dithorium oxide phosphate (Cmce, No. 64), Vac(O), 4a site (0, 0, 0), most favorable growth conditions for the defect / r²SCAN with HSE06 band edges / formation energy for EF in the middle of the band gap: 2.00 eV
Sr2CaP2 (Ibam), Sr on Ca's site, in the growth that favours it most / r²SCAN+rVV10 with HSE06 band edges / formation energy for EF in the middle of the band gap: 0.28 eV
Zn₂SeS (P-4m2, No. 115), Vac(S), growth conditions most conducive to defect formation / r²SCAN with HSE06 band edges (remark: further charges may be stable) / formation energy for EF in the middle of the band gap: 1.91 eV
sillenite-type Bi₁₂TiO₂₀, Oᵢ, growth conditions most conducive to defect formation / r²SCAN with HSE06 band edges (remark: further charges may be stable) / formation energy for EF in the middle of the band gap: 1.64 eV
trigonal elemental selenium (P3₁21, No. 152), F(Se), growth conditions most conducive to defect formation / r²SCAN+rVV10 with HSE06 band edges / formation energy for EF in the middle of the band gap: 1.10 eV
Nb₂P₄O₁₅ (P2₁, No. 4), Vac(O), 2a site (0.48, 0.77, 0.72), most favorable growth conditions for the defect / r²SCAN with HSE06 band edges (remark: further charges may be stable) / formation energy for EF in the middle of the band gap: -0.21 eV
Rb₃Ac₂BiS₆ (C2/m, No. 12), Pb(Bi), growth conditions most conducive to defect formation / r²SCAN+rVV10 with HSE06 band edges / formation energy for EF in the middle of the band gap: -0.40 eV
CdBeSe2 (Pna21), F on Se's site, site 4a at 0.11 0.15 0.6, in the growth that favours it most / r²SCAN with HSE06 band edges / formation energy for EF in the middle of the band gap: 1.78 eV
CaAgP (P-62m), Er on Ca's site, in the growth that favours it most / r²SCAN with HSE06 band edges / formation energy for EF in the middle of the band gap: 0.80 eV
Sr₄RhTaO₈ (Cmmm, No. 65), Vac(Ta), growth conditions most conducive to defect formation / r²SCAN with HSE06 band edges (remark: further charges may be stable) / formation energy for EF in the middle of the band gap: 0.19 eV
SnGeO₄ (Cmmm, No. 65), Al(Ge), growth conditions most conducive to defect formation / r²SCAN with HSE06 band edges (remark: further charges may be stable) / formation energy for EF in the middle of the band gap: 0.94 eV
BaYCuTe₃ (Cmcm, No. 63), Mg(Cu), growth conditions most conducive to defect formation / r²SCAN+rVV10 with HSE06 band edges / formation energy for EF in the middle of the band gap: 0.39 eV